Ca5Au4Bi (P4/mmm) | r2SCAN | conventional cell volume (Z = 1): 248.2 Å³
SrZnCr(PO4)2 (P-1) | r²SCAN+U | unit cell volume: 310.7 Å³ | number of atoms in the cell: 26 | volume per atom: 11.95 Å³